SevenNet-l3i5 (machine-learned potential) predicts that Mn4BC in #97 has a cell volume V of 104.6 Å³ and a number of atoms in the cell of 12.